TiGeSi (C2/c) by DFT (PBEsol) => electronic DOS in a window of about ±0.2 eV centered on the Fermi energy 0.371 states/eV per atom, ħω_p (directional average) 5.044 eV, ρ_0λ averaged over transport directions 12.73 10⁻¹⁶ Ω m²
Y3SiS2 (Immm) by r2SCAN meta-GGA => mean imaginary dielectric constant ε₂ due to interband transitions at wavelengths of 800 to 2500 nm 4.2